Compound, Space group, Functional, Result
Zr2AgSi, No. 2, r²SCAN, volume of the conventional unit cell (80 atoms) 1518 Å³
RbAu, No. 221, MACE-MPA-0 (machine-learned potential), conventional cell volume (Z = 1) 72.97 Å³
InWN3, No. 24, r²SCAN, unit cell volume (Z = 16) 1044 Å³
Rb2CN2, No. 12, PET-OMat-S (machine-learned potential), conventional cell volume 215.7 Å³; number of formula units Z 2
V4MoC4, No. 87, HSE06, volume of the unit cell 175.9 Å³; number of atoms in the cell 18
YAuIn, No. 189, r²SCAN, cell volume (Z = 3) 205.0 Å³
LiTlSnS2, No. 12, r2SCAN+rVV10, unit cell volume 489.2 Å³; number of atoms in the cell 20
Dy4MgBi5, No. 156, r²SCAN, volume of the conventional unit cell (10 atoms) 322.0 Å³; volume per atom 32.20 Å³